Compound  Space group  System  Theory  Remark  Result  measured
Cs₃AgCu₂Cl₈  C2/m  -  r²SCAN+rVV10  -  electron density of states mass 6.2 m_e; effective density of conduction states at 300 K 3.9e+20 per cm³; distance to the next conduction band of its spin 0.01 eV; hole mass 2.9 m_e; hole density of states mass 4.5 m_e; effective density of valence states at 300 K 2.4e+20 per cm³  -
Al4C2SeS  I-4  (110) surface, ending in Al over CS, from the bulk band edges  DFT (r2SCAN)  -  surface ionization energy 5.71 eV  -
P4/nmm PrOBr(001) on F-43m InP(100)  -  -  r²SCAN+rVV10 with HSE06 band edges  4f levels left out  valence offset (film less substrate) -2.49 eV; conduction offset (film less substrate) 1.51 eV  -
TiNi4IrAl2  I4/mmm  -  DFT (r2SCAN)  -  calculated band gap 0.00 eV  -
HfRh₆Ga  P4/mmm  -  DFT (r2SCAN)  -  volume 14.4 Å³/atom  -
NaGeSb  P6₃mc  -  evGW0@r²SCAN  -  calculated smallest direct gap 1.141 eV  -
(101) La₃Ta₂N₆ surface  I4/mmm  t_film = 4.0 Å  HISS  doubtful: it includes the strain energy of another functional's geometry  surface energy 1.34 J/m2  -
Ca₂NiIrO₆  P2₁/c  -  r²SCAN+U  -  energy above hull 0.0 meV/atom; density 6.25 g/cm³; formation energy with spin-orbit coupling -2.034 eV/atom  -
(01-1) Lu₂Cu(SO₄)₂(TeO₃)₂ surface  P-1  O-terminated, with O, a half-occupied layer of S, O, O and Lu beneath  DFT (r2SCAN)  -  outer atoms move out from slab middle (O) 0.01 Å  -
AsPO₅  C2/c  -  hybrid DFT (HSE06)  -  calculated least direct gap 4.80 eV; calculated band gap with spin-orbit coupling 4.80 eV  -
ScAlGe  Cmcm  -  DFT (r2SCAN)  -  colour CIELAB (L*) 78; colour CIELAB (a*) 0.00; colour CIELAB (b*) 2; colour CIELAB (C*) 2  -
(201) Ba₄MnGa₂S₆F₄ surface  Cmce  S-terminated, with Ba beneath, from the bulk band edges  hybrid DFT (HSE06)  -  surface electron affinity 1.25 eV  -
YAu₂Al₄Si  P4/nmm  -  DFT (r2SCAN)  -  colour CIELAB (L*) 77; colour CIELAB (a*) -2; colour CIELAB (b*) 1; colour CIELAB (C*) 3  -
LaMoO4  C2/c  (11-1) surface  r²SCAN+rVV10  -  surface energy 1.08 J/m2  -
YZrCu  Cmcm  -  DFT (r2SCAN)  -  resistivity times mean free path along worst axis 17.4 ×10⁻¹⁶ Ω m²  -
Ta₈Au  I4/mmm  -  DFT (r2SCAN)  without LO-TO splitting  highest zone-center phonon 182 cm-1  -
Ni₃Al₄  Ia-3d  -  DFT (r2SCAN)  -  mean Bader basin volume (Ni) 21.0 Å³; mean Bader basin volume (Al) 6.9 Å³  -
Si(111) (Fd-3m) covered by Ta₅Ge₃(211) (I4/mcm)  -  -  r²SCAN+rVV10 with HSE06 band edges  this method failed a lab check: a barrier's change between two metals on one substrate  electron barrier 0.41 eV; hole barrier 0.71 eV  -
Cu2Cd0.75Zn0.25GeSe4  I-42m  random alloy  DFT (r2SCAN)  -  mean nearest neighbour distances (Cd–Se) 2.66 Å; mean nearest neighbour distances (Zn–Se) 2.49 Å  -
LaMnInSe3  Cmcm  -  r²SCAN+rVV10  -  distance to the next valence band of its spin 0.08 eV  -
YCoMn  Pmma  -  PET-OMat-S (machine-learned potential)  -  lowest optical phonon at the zone centre (negative if imaginary) 92.17 cm⁻¹  -
Ca₂AuGa₃  Fmmm  -  DFT (r2SCAN)  -  interband ε2 (3 eV) 7.3; interband ε2 (5 eV) 5.9  -
Fe3Co4Si  I4/mmm  (114) surface, ending in Fe3Co4Si over Fe3Co4Si  DFT (r2SCAN)  -  surface energy 2.51 J/m2  -
EuCoOS  P6₃mc  -  DFT (r2SCAN)  -  unscreened plasma energy of free electrons 0.56 eV; lowest plasmon 14.56 eV; sunlight absorbed by an opaque piece 77 %; daylight through a 10 nm film 80 %; width of hyperbolic range 0.00 eV; mean interband ε2 from 800 to 2500 nm 9.7  -
Ca₆Cu₂Sn₇  C2/m  -  DFT (r2SCAN)  -  states at Fermi level with spin-orbit coupling 0.27 per eV per atom  -
wurtzite ZnS  P6₃mc  (10-10) in-plane biaxial strain of -1%  hybrid DFT (HSE06)  -  calculated smallest direct gap 3.496 eV  unstrained ZnS (2H, P63mc): band gap = 3.91 eV (2 K, gap at Gamma)
amorphous AlN  -  interstitial Li  hybrid DFT (HSE06)  this method failed its lab check in oxides; a learned potential made the glass; the carrier often lies away from the defect  standard deviation over sites of the transition level above valence band (+1/0) 0.29 eV  -
K3TlMn2Cl9  P-3m1  -  r²SCAN+U+rVV10  -  band centre from the Fermi level (filled shells, Mn 3d) -3.32 eV; electrons per atom (filled shells, Cl 3p) 5.6; band centre from the Fermi level (filled shells, Cl 3p) -2.65 eV  -
Al2WO6  Pbcn  -  r²SCAN+U  -  density 6.33 g/cm³; energy above competing phases 59 meV/atom  -
Zr₂Co₃  Cmce  -  DFT (r2SCAN)  -  states at the Fermi level 0.72 per eV per atom  -
SiB₂O₅  Pbam  -  DFT (r2SCAN)  -  density 3.55 g/cm³; energy above competing phases 157 meV/atom; cohesive energy 6.44 eV/atom  -
AgBiP₂S₆  P-1  -  HSE06, corrected for spin-orbit coupling  it relaxed far from the starting structure  formation energy -0.29 eV/atom  -